{"compound": "orthorhombic Mo1 Pt3", "space_group": "Pmmn", "method": "r²SCAN", "unit-cell volume (8 atoms) [Å³]": 121.6}
{"compound": "monoclinic K1 Mo2 O5", "space_group": "C2/m", "method": "r²SCAN", "conventional cell volume (32 atoms) [Å³]": 407.0, "volume per atom [Å³]": 12.72}
{"compound": "monoclinic Ba7 Cu4 Hg1 Ir4 O24", "space_group": "P2", "method": "r2SCAN+U", "cell volume (Z = 1) [Å³]": 531.2}
{"compound": "orthorhombic Co1 Ge1 Ni1 Si1", "space_group": "Pmn2₁", "method": "GGA-PBE", "unit cell volume (8 atoms) [Å³]": 101.4}
{"compound": "Hg4STe3", "space_group": "Cm", "method": "PET-OMat-S (machine-learned potential)", "volume of the unit cell (16 atoms) [Å³]": 550.6}
{"compound": "rhombohedral Ba4 H1 I1 N2", "space_group": "R3̄m", "method": "optB88-vdW", "unit cell volume (hexagonal axes, Z = 3) [Å³]": 685.1, "volume per atom [Å³]": 28.54}
{"compound": "orthorhombic Cu4 Ga1 La1", "space_group": "Cmmm", "method": "r²SCAN", "unit-cell volume [Å³]": 193.3, "number of formula units Z": 2, "volume per atom [Å³]": 16.11}
{"compound": "rhombohedral Co2 Pd1 Sn4", "space_group": "R3̄m", "method": "r²SCAN", "volume of the unit cell (hexagonal axes) [Å³]": 394.6, "number of formula units Z": 3}
{"compound": "rhombohedral ordered InTe₀.₅Se₀.₅", "space_group": "R3m", "method": "LDA", "cell volume (hexagonal axes, 12 atoms) [Å³]": 371.5, "volume per atom [Å³]": 30.96}
{"compound": "Y10HfN12", "space_group": "I4mm", "method": "r²SCAN", "cell volume (92 atoms) [Å³]": 1347, "volume per atom [Å³]": 14.64}
{"compound": "tetragonal Cu2 Ga2 Sr1", "space_group": "I4/mmm", "method": "r²SCAN", "unit-cell volume (Z = 2) [Å³]": 188.3}
{"compound": "monoclinic Li2 Mg1 Se3 Sn1 Te1", "space_group": "Cm", "method": "HSE", "volume of the conventional unit cell (Z = 2) [Å³]": 434.7}
{"compound": "rhombohedral ordered Ta₀.₅Nb₀.₅Si", "space_group": "R3̄m", "method": "r²SCAN", "unit cell volume (hexagonal axes, 12 atoms) [Å³]": 202.9, "volume per atom [Å³]": 16.91}
{"compound": "orthorhombic Al8 Cu1 Ir2 Pt1", "space_group": "C222", "method": "SevenNet-0 (machine-learned potential)", "unit-cell volume [Å³]": 380.0, "number of atoms in the cell": 24}
{"compound": "hexagonal-diamond Ge", "space_group": "P63/mmc", "method": "r²SCAN", "unit cell volume [Å³]": 91.33, "number of atoms in the cell": 4}
{"compound": "InGaNAs", "space_group": "R3m", "method": "r²SCAN", "unit cell volume (hexagonal axes, 12 atoms) [Å³]": 227.9, "volume per atom [Å³]": 18.99}